Calculations on RbPmMo<sub>2</sub>O<sub>8</sub> [P-3m1] with r2SCAN shifted to the HSE06 gap (remark: 4f levels left out) yield a lowest photon energy with direct absorption coefficient α<sub>dir</sub> ≥ 1 μm⁻¹ of 5.60 eV, a calculated absorption onset energy minus bandgap of 0.06 eV, a lowest photon energy with direct absorption coefficient α<sub>dir</sub> ≥ 10 μm⁻¹ of 5.74 eV, a direct contribution to the absorption coefficient at 589 nm of 0.00 per μm and an ideal solar cell efficiency for a 0.5 μm thick absorber with direct absorption only of 0.0 %.
With r2SCAN shifted to the HSE06 gap, we obtain for BaEu<sub>2</sub>Si<sub>3</sub>O<sub>10</sub> [P2<sub>1</sub>/m] a lowest photon energy with direct absorption coefficient α<sub>dir</sub> ≥ 1 μm⁻¹ of 3.39 eV, a calculated absorption onset energy minus bandgap of 0.01 eV, a lowest photon energy with direct absorption coefficient α<sub>dir</sub> ≥ 10 μm⁻¹ of 3.67 eV, a direct contribution to the absorption coefficient at 589 nm of 0.00 per μm and an ideal solar cell efficiency for a 0.5 μm thick absorber with direct absorption only of 1.7 %.
Calculations on Na<sub>2</sub>YbWO<sub>4</sub>(PO<sub>4</sub>) [Ibca] with r2SCAN shifted to the HSE06 gap yield a lowest photon energy with direct absorption coefficient α<sub>dir</sub> ≥ 1 μm⁻¹ of 5.02 eV, a calculated absorption onset energy minus bandgap of 0.02 eV, a lowest photon energy with direct absorption coefficient α<sub>dir</sub> ≥ 10 μm⁻¹ of 9.49 eV, a direct contribution to the absorption coefficient at 589 nm of 0.00 per μm and an ideal solar cell efficiency for a 0.5 μm thick absorber with direct absorption only of 0.0 %.
Calculations on C3H2KN5O5 [P21/c] with r2SCAN+rVV10 shifted to the HSE06 gap yield a lowest photon energy with direct absorption coefficient α<sub>dir</sub> ≥ 1 μm⁻¹ of 3.09 eV, a calculated absorption onset energy minus bandgap of 0.01 eV, a direct contribution to the absorption coefficient at 589 nm of 0.00 per μm and an ideal solar cell efficiency for a 0.5 μm thick absorber with direct absorption only of 2.8 %.
With r2SCAN+rVV10 shifted to the HSE06 gap, we obtain for C<sub>16</sub>H<sub>15</sub>NO<sub>4</sub>S [P-1] a lowest photon energy with direct absorption coefficient α<sub>dir</sub> ≥ 1 μm⁻¹ of 4.02 eV, a calculated absorption onset energy minus bandgap of 0.05 eV, a lowest photon energy with direct absorption coefficient α<sub>dir</sub> ≥ 10 μm⁻¹ of 4.40 eV, a direct contribution to the absorption coefficient at 589 nm of 0.00 per μm and an ideal solar cell efficiency for a 0.5 μm thick absorber with direct absorption only of 0.0 %.
With r2SCAN shifted to the HSE06 gap, we obtain for Sr<sub>3</sub>OS<sub>2</sub> [C2/c] a lowest photon energy with direct absorption coefficient α<sub>dir</sub> ≥ 1 μm⁻¹ of 3.98 eV, a calculated absorption onset energy minus bandgap of 0.36 eV, a lowest photon energy with direct absorption coefficient α<sub>dir</sub> ≥ 10 μm⁻¹ of 4.34 eV, a direct contribution to the absorption coefficient at 589 nm of 0.00 per μm and an ideal solar cell efficiency for a 0.5 μm thick absorber with direct absorption only of 0.0 %.
Calculations on RbGaSiO<sub>4</sub> [P31c] with r2SCAN shifted to the HSE06 gap yield a lowest photon energy with direct absorption coefficient α<sub>dir</sub> ≥ 1 μm⁻¹ of 6.94 eV, a calculated absorption onset energy minus bandgap of 1.06 eV, a lowest photon energy with direct absorption coefficient α<sub>dir</sub> ≥ 10 μm⁻¹ of 7.32 eV, a direct contribution to the absorption coefficient at 589 nm of 0.00 per μm and an ideal solar cell efficiency for a 0.5 μm thick absorber with direct absorption only of 0.0 %.
Calculations on Ba8Al10O5(BO3)12 [P-1] with r2SCAN shifted to the HSE06 gap yield a lowest photon energy with direct absorption coefficient α<sub>dir</sub> ≥ 1 μm⁻¹ of 7.16 eV, a calculated absorption onset energy minus bandgap of 0.91 eV, a lowest photon energy with direct absorption coefficient α<sub>dir</sub> ≥ 10 μm⁻¹ of 7.90 eV, a direct contribution to the absorption coefficient at 589 nm of 0.00 per μm and an ideal solar cell efficiency for a 0.5 μm thick absorber with direct absorption only of 0.0 %.
Calculations on NaCu2AcF8 [I422] with r2SCAN shifted to the HSE06 gap yield a lowest photon energy with direct absorption coefficient α<sub>dir</sub> ≥ 1 μm⁻¹ of 5.66 eV, a calculated absorption onset energy minus bandgap of 0.15 eV, a lowest photon energy with direct absorption coefficient α<sub>dir</sub> ≥ 10 μm⁻¹ of 5.70 eV, a direct contribution to the absorption coefficient at 589 nm of 0.00 per μm and an ideal solar cell efficiency for a 0.5 μm thick absorber with direct absorption only of 0.0 %.
Calculations on Sr<sub>4</sub>CrTaO<sub>8</sub> [Cmmm] with r2SCAN+U shifted to the HSE06 gap yield a lowest photon energy with direct absorption coefficient α<sub>dir</sub> ≥ 1 μm⁻¹ of 4.64 eV, a calculated absorption onset energy minus bandgap of 0.30 eV, a lowest photon energy with direct absorption coefficient α<sub>dir</sub> ≥ 10 μm⁻¹ of 4.95 eV, a direct contribution to the absorption coefficient at 589 nm of 0.00 per μm and an ideal solar cell efficiency for a 0.5 μm thick absorber with direct absorption only of 0.0 %.
With r2SCAN shifted to the HSE06 gap, we obtain for yttrium oxycarbonate [Cmcm] a lowest photon energy with direct absorption coefficient α<sub>dir</sub> ≥ 1 μm⁻¹ of 6.57 eV, a calculated absorption onset energy minus bandgap of 0.54 eV, a lowest photon energy with direct absorption coefficient α<sub>dir</sub> ≥ 10 μm⁻¹ of 7.27 eV, a direct contribution to the absorption coefficient at 589 nm of 0.00 per μm and an ideal solar cell efficiency for a 0.5 μm thick absorber with direct absorption only of 0.0 %.
With r2SCAN+U shifted to the HSE06 gap, we obtain for RbMnW2O8 [C2/m] a lowest photon energy with direct absorption coefficient α<sub>dir</sub> ≥ 1 μm⁻¹ of 4.29 eV, a calculated absorption onset energy minus bandgap of 0.82 eV, a lowest photon energy with direct absorption coefficient α<sub>dir</sub> ≥ 10 μm⁻¹ of 4.65 eV, a direct contribution to the absorption coefficient at 589 nm of 0.00 per μm and an ideal solar cell efficiency for a 0.5 μm thick absorber with direct absorption only of 0.4 %.
Calculations on C<sub>10</sub>H<sub>14</sub>ClN<sub>3</sub>O<sub>2</sub> [Cc] with r2SCAN+rVV10 shifted to the HSE06 gap yield a lowest photon energy with direct absorption coefficient α<sub>dir</sub> ≥ 1 μm⁻¹ of 3.55 eV, a calculated absorption onset energy minus bandgap of 0.04 eV, a lowest photon energy with direct absorption coefficient α<sub>dir</sub> ≥ 10 μm⁻¹ of 3.69 eV, a direct contribution to the absorption coefficient at 589 nm of 0.00 per μm and an ideal solar cell efficiency for a 0.5 μm thick absorber with direct absorption only of 1.1 %.
Calculations on Cs<sub>2</sub>TlV<sub>3</sub>F<sub>12</sub> [P-1] with r2SCAN+U shifted to the HSE06 gap yield a lowest photon energy with direct absorption coefficient α<sub>dir</sub> ≥ 1 μm⁻¹ of 3.28 eV, a calculated absorption onset energy minus bandgap of 0.04 eV, a lowest photon energy with direct absorption coefficient α<sub>dir</sub> ≥ 10 μm⁻¹ of 3.44 eV, a direct contribution to the absorption coefficient at 589 nm of 0.00 per μm and an ideal solar cell efficiency for a 0.5 μm thick absorber with direct absorption only of 1.8 %.
With r2SCAN shifted to the HSE06 gap, we obtain for scandium carbodiimide [C2/m] a lowest photon energy with direct absorption coefficient α<sub>dir</sub> ≥ 1 μm⁻¹ of 3.31 eV, a calculated absorption onset energy minus bandgap of 0.41 eV, a direct contribution to the absorption coefficient at 589 nm of 0.00 per μm and an ideal solar cell efficiency for a 0.5 μm thick absorber with direct absorption only of 1.9 %.
Calculations on K<sub>5</sub>Hf<sub>2</sub>F<sub>13</sub> [C2/m] with r2SCAN shifted to the HSE06 gap yield a lowest photon energy with direct absorption coefficient α<sub>dir</sub> ≥ 1 μm⁻¹ of 9.21 eV, a calculated absorption onset energy minus bandgap of 0.45 eV, a lowest photon energy with direct absorption coefficient α<sub>dir</sub> ≥ 10 μm⁻¹ of 9.76 eV, a direct contribution to the absorption coefficient at 589 nm of 0.00 per μm and an ideal solar cell efficiency for a 0.5 μm thick absorber with direct absorption only of 0.0 %.
With r2SCAN+rVV10 shifted to the HSE06 gap, we obtain for BPS4 [P222] a lowest photon energy with direct absorption coefficient α<sub>dir</sub> ≥ 1 μm⁻¹ of 3.61 eV, a calculated absorption onset energy minus bandgap of 0.20 eV, a lowest photon energy with direct absorption coefficient α<sub>dir</sub> ≥ 10 μm⁻¹ of 4.22 eV, a direct contribution to the absorption coefficient at 589 nm of 0.00 per μm and an ideal solar cell efficiency for a 0.5 μm thick absorber with direct absorption only of 0.8 %.
With r2SCAN+rVV10 shifted to the HSE06 gap, we obtain for PbGaBrCl<sub>2</sub> [P2<sub>1</sub>/m] a lowest photon energy with direct absorption coefficient α<sub>dir</sub> ≥ 1 μm⁻¹ of 4.02 eV, a calculated absorption onset energy minus bandgap of 0.33 eV, a lowest photon energy with direct absorption coefficient α<sub>dir</sub> ≥ 10 μm⁻¹ of 4.39 eV, a direct contribution to the absorption coefficient at 589 nm of 0.00 per μm and an ideal solar cell efficiency for a 0.5 μm thick absorber with direct absorption only of 0.1 %.
Calculations on C<sub>12</sub>H<sub>28</sub>Cl<sub>2</sub>CuN<sub>4</sub>O<sub>2</sub> [P-1] with r2SCAN+rVV10 shifted to the HSE06 gap yield a lowest photon energy with direct absorption coefficient α<sub>dir</sub> ≥ 1 μm⁻¹ of 3.36 eV, a calculated absorption onset energy minus bandgap of 0.23 eV, a lowest photon energy with direct absorption coefficient α<sub>dir</sub> ≥ 10 μm⁻¹ of 5.48 eV, a direct contribution to the absorption coefficient at 589 nm of 0.00 per μm and an ideal solar cell efficiency for a 0.5 μm thick absorber with direct absorption only of 1.5 %.
With r2SCAN+U shifted to the HSE06 gap, we obtain for KV(SO4)2 [R-3] a lowest photon energy with direct absorption coefficient α<sub>dir</sub> ≥ 1 μm⁻¹ of 3.53 eV, a calculated absorption onset energy minus bandgap of 0.17 eV, a lowest photon energy with direct absorption coefficient α<sub>dir</sub> ≥ 10 μm⁻¹ of 5.05 eV, a direct contribution to the absorption coefficient at 589 nm of 0.00 per μm and an ideal solar cell efficiency for a 0.5 μm thick absorber with direct absorption only of 0.8 %.
With r2SCAN+U shifted to the HSE06 gap, we obtain for ilmenite-type NiMnO<sub>3</sub> [R-3] a lowest photon energy with direct absorption coefficient α<sub>dir</sub> ≥ 1 μm⁻¹ of 3.40 eV, a calculated absorption onset energy minus bandgap of 0.18 eV, a lowest photon energy with direct absorption coefficient α<sub>dir</sub> ≥ 10 μm⁻¹ of 3.47 eV, a direct contribution to the absorption coefficient at 589 nm of 0.00 per μm and an ideal solar cell efficiency for a 0.5 μm thick absorber with direct absorption only of 1.6 %.
Calculations on Ag<sub>2</sub>Zn<sub>2</sub>Mo<sub>3</sub>O<sub>12</sub> [P1] with r2SCAN shifted to the HSE06 gap yield a lowest photon energy with direct absorption coefficient α<sub>dir</sub> ≥ 1 μm⁻¹ of 3.82 eV, a calculated absorption onset energy minus bandgap of 0.27 eV, a lowest photon energy with direct absorption coefficient α<sub>dir</sub> ≥ 10 μm⁻¹ of 4.26 eV, a direct contribution to the absorption coefficient at 589 nm of 0.00 per μm and an ideal solar cell efficiency for a 0.5 μm thick absorber with direct absorption only of 0.4 %.
With r2SCAN shifted to the HSE06 gap, we obtain for CaZr(PO<sub>4</sub>)<sub>2</sub> [C2/m] a lowest photon energy with direct absorption coefficient α<sub>dir</sub> ≥ 1 μm⁻¹ of 5.68 eV, a calculated absorption onset energy minus bandgap of 0.15 eV, a lowest photon energy with direct absorption coefficient α<sub>dir</sub> ≥ 10 μm⁻¹ of 6.42 eV, a direct contribution to the absorption coefficient at 589 nm of 0.00 per μm and an ideal solar cell efficiency for a 0.5 μm thick absorber with direct absorption only of 0.0 %.
With r2SCAN+U shifted to the HSE06 gap, we obtain for Na<sub>2</sub>LaCeF<sub>8</sub> [I-4m2] a lowest photon energy with direct absorption coefficient α<sub>dir</sub> ≥ 1 μm⁻¹ of 5.81 eV, a calculated absorption onset energy minus bandgap of 1.13 eV, a lowest photon energy with direct absorption coefficient α<sub>dir</sub> ≥ 10 μm⁻¹ of 10.30 eV, a direct contribution to the absorption coefficient at 589 nm of 0.00 per μm and an ideal solar cell efficiency for a 0.5 μm thick absorber with direct absorption only of 0.0 %.